Calculations on SrSO3 [No. 11] (at a temperature of 600 K) with DFT (r2SCAN) yield a κ_lat (a axis) of 1.6 W/m-K, a lattice thermal conductivity along the b axis of 1.3 W/m-K and a lattice thermal conductivity along [001] of 1.1 W/m-K. With DFT (r2SCAN), we obtain for CaNb2O3(PO4)2 [No. 15] (at a temperature of 600 K) a lattice thermal conductivity of 2.0 W/m-K, a lattice thermal conductivity κ_pure of isotopically pure material of 2.0 W/m-K, a lattice thermal conductivity at a grain size of 100 nm of 1.9 W/m-K, a lattice contribution to the thermal diffusivity of 0.71 mm²/s, an isochoric volumetric heat capacity of 2.76 MJ/(m³ K) and a C_v-weighted anharmonic phonon linewidth as % of frequency of 5.7. With r2SCAN+U, we obtain for CsMnF4 [P4/n] (at 300 K) a lattice thermal conductivity of 0.93 W/m-K, a lattice thermal conductivity κ_pure of isotopically pure material of 0.93 W/m-K, a lattice thermal conductivity at a grain size of 100 nm of 0.90 W/m-K, a lattice contribution to the thermal diffusivity of 0.44 mm²/s, an isochoric volumetric heat capacity of 2.14 MJ/(m³ K) and a C_v-weighted anharmonic phonon linewidth as % of frequency of 6.6. With r2SCAN+U, we obtain for SmCrTeO6 [P-31c] (at 300 K) a κ_lat (a axis) of 9.6 W/m-K, a lattice thermal conductivity along the b axis of 9.6 W/m-K and a lattice thermal conductivity along [001] of 8.0 W/m-K. Calculations on MgMn2O4 [No. 74] (at a temperature of 300 K) with r2SCAN+U yield a κ_lat (a axis) of 21 W/m-K, a lattice thermal conductivity along the b axis of 16 W/m-K and a lattice thermal conductivity along [001] of 17 W/m-K. Calculations on rhabdophane-type CePO4 (at a temperature of 600 K) with r2SCAN+U yield a κ_lat (a axis) of 1.8 W/m-K, a lattice thermal conductivity along the b axis of 1.8 W/m-K and a lattice thermal conductivity along [001] of 2.8 W/m-K. With DFT (r2SCAN), we obtain for BaGaGeH [P3m1] (at 300 K) a κ_lat (a axis) of 8.0 W/m-K, a lattice thermal conductivity along the b axis of 8.0 W/m-K and a lattice thermal conductivity along [001] of 5.6 W/m-K. With r2SCAN+rVV10, we obtain for AlPTe4 [No. 112] (at a temperature of 300 K) a lattice thermal conductivity of 0.83 W/m-K, a lattice thermal conductivity κ_pure of isotopically pure material of 0.83 W/m-K, a lattice thermal conductivity at a grain size of 100 nm of 0.66 W/m-K, a lattice contribution to the thermal diffusivity of 0.74 mm²/s, an isochoric volumetric heat capacity of 1.11 MJ/(m³ K) and a C_v-weighted anharmonic phonon linewidth as % of frequency of 2.9. With DFT (r2SCAN), we obtain for Ca3SbBO3 [No. 194] (at a temperature of 300 K) a κ_lat (a axis) of 2.6 W/m-K, a lattice thermal conductivity along the b axis of 2.6 W/m-K and a lattice thermal conductivity along [001] of 3.0 W/m-K. Calculations on BiAsO4 [P21/c] (at 300 K) with DFT (r2SCAN) yield a lattice thermal conductivity of 1.3 W/m-K, a lattice thermal conductivity κ_pure of isotopically pure material of 1.3 W/m-K, a lattice thermal conductivity at a grain size of 100 nm of 1.2 W/m-K, a lattice contribution to the thermal diffusivity of 0.58 mm²/s, an isochoric volumetric heat capacity of 2.34 MJ/(m³ K) and a C_v-weighted anharmonic phonon linewidth as % of frequency of 4.5. Calculations on Ba2LuSbO6 [Fm-3m] (at 300 K) with DFT (r2SCAN) yield a lattice thermal conductivity of 5.7 W/m-K, a lattice thermal conductivity κ_pure of isotopically pure material of 5.7 W/m-K, a lattice thermal conductivity at a grain size of 100 nm of 4.3 W/m-K, a lattice contribution to the thermal diffusivity of 2.4 mm²/s, an isochoric volumetric heat capacity of 2.33 MJ/(m³ K) and a C_v-weighted anharmonic phonon linewidth as % of frequency of 1.9. Calculations on BeP2 [P21/c] (at 300 K) with DFT (r2SCAN) yield a κ_lat (a axis) of 66 W/m-K, a lattice thermal conductivity along the b axis of 83 W/m-K and a lattice thermal conductivity along [001] of 100 W/m-K. With DFT (r2SCAN), we obtain for defect chalcopyrite ZnGa2Se4 [I-4] (at 600 K) a κ_lat (a axis) of 3.6 W/m-K, a lattice thermal conductivity along the b axis of 3.6 W/m-K and a lattice thermal conductivity along [001] of 5.0 W/m-K. With DFT (r2SCAN), we obtain for ZnBeO2 [I-42d] (at 300 K) a lattice thermal conductivity of 27 W/m-K, a lattice thermal conductivity κ_pure of isotopically pure material of 28 W/m-K, a lattice thermal conductivity at a grain size of 100 nm of 11 W/m-K, a lattice contribution to the thermal diffusivity of 8.7 mm²/s, an isochoric volumetric heat capacity of 3.06 MJ/(m³ K) and a C_v-weighted anharmonic phonon linewidth as % of frequency of 0.89. With r2SCAN+U, we obtain for PbMnO(BO3) [No. 62] (at a temperature of 600 K) a κ_lat (a axis) of 1.0 W/m-K, a lattice thermal conductivity along the b axis of 2.0 W/m-K and a lattice thermal conductivity along [001] of 1.6 W/m-K. With DFT (r2SCAN), we obtain for Pb3O4 [No. 55] (at a temperature of 300 K) a lattice thermal conductivity of 2.0 W/m-K, a lattice thermal conductivity κ_pure of isotopically pure material of 2.0 W/m-K, a lattice thermal conductivity at a grain size of 100 nm of 1.6 W/m-K, a lattice contribution to the thermal diffusivity of 0.93 mm²/s, an isochoric volumetric heat capacity of 2.11 MJ/(m³ K) and a C_v-weighted anharmonic phonon linewidth as % of frequency of 6.2.